DFT results

| Compound | Method | Highest phonon frequency [cm-1] | Mean phonon frequency [cm-1] | Debye temperature of the mean phonon frequency [K] | Widest phonon gap [cm-1] | Zero point energy [meV/atom] | Isochoric specific heat at 298 K [J/(g K)] |
|---|---|---|---|---|---|---|---|
| η-carbide W$_3$Mn$_3$C | r²SCAN | 708 | 250 | 479 | 298 | 46.5 | 0.207 |